VNbC (P3m1) by GGA-PBEsol (remark: doubtful) -> Drude plasma energy ħω_p averaged over directions 2.814 eV, free-carrier plasma energy in the c direction 2.916 eV, ρ$_{0}$ × λ (∥ c) 18.04 10⁻¹⁶ Ω m²